Computed values

crystal, symmetry, system, functional, remark, result
Pmn21 Cu2MgSiS4(010) on I-42d AgGaTe2(103), -, -, r2SCAN+rVV10 with HSE06 band edges, -, valence offset (film less substrate) -0.72 eV; conduction offset (film less substrate) 1.33 eV
orthorhombic Mg30FeCrO32, Pmmm, -, HSE06, -, sizes of the largest moments within atomic spheres (Fe) 3.43 μB; sizes of the largest moments within atomic spheres (Cr) 3.15 μB
MgVO2, I41/amd, -, r2SCAN, -, largest atomic moment 2.12 μB; magnetisation 0.00 T; lead of parallel spins over the best other order -292 meV per magnetic atom
rhombohedral Bi3ScS6, R-3, at 300 K, r2SCAN+rVV10, -, lattice thermal conductivity 1.3 W/(m K); isotopically pure lattice thermal conductivity 1.3 W/(m K); lattice thermal conductivity in 100 nm grains 1.0 W/(m K); lattice thermal diffusivity 0.90 mm²/s; isochoric heat capacity 1.49 MJ/(m³ K); heat capacity weighted anharmonic linewidth percent of frequency 5.4
triclinic ZnIn2SeS3, P1, -, r2SCAN+rVV10, -, elastic constant (C24) -2.7 GPa; elastic constant (C25) 0.3 GPa; elastic constant (C26) 2.2 GPa; elastic constant (C34) -2.8 GPa; elastic constant (C35) -2.9 GPa; elastic constant (C36) 1.0 GPa
tetragonal Hf2Si, I4/mcm, -, r2SCAN, without LO-TO splitting, top optical phonon 349 cm-1
double perovskite Ba2MnMoO6(110), -, "top layer 2 O, then Ba2MnMoO2, from the bulk band edges", HSE06, -, surface electron affinity 3.28 eV
scheelite-type LaAsO4, -, oxygen interstitial, HSE06, -, transition level above valence band (+2/+1) 1.15 eV; transition level below conduction band (+2/+1) 5.12 eV; transition level above valence band (+1/0) 1.42 eV; transition level below conduction band (+1/0) 4.86 eV; transition level above valence band (0/-2) 3.29 eV; transition level below conduction band (0/-2) 2.99 eV
monoclinic MgV2O6(10-1)/monoclinic ZnV2O6(10-1) heterointerface, -, -, r2SCAN+rVV10 with HSE06 band edges, -, valence offset (film less substrate) -0.536 eV; conduction offset (film less substrate) -0.138 eV
tetragonal BaO2, I4/mmm, -, OFR2, -, mean electron mass 0.57 m_e
monoclinic Ba2AlMoO6, C2/m, -, r2SCAN+U, -, volume 13.3 Å³/atom
monoclinic Sr2Hf3S8, C2/m, at 2 GPa, r2SCAN, -, lattice constant a 14.12 Å; lattice constant b 7.475 Å; lattice constant c 6.426 Å; density 4.992 g/cm³; mean distance to the nearest neighbour 2.562 Å; shortest distance from S to its first shell of neighbours 2.471 Å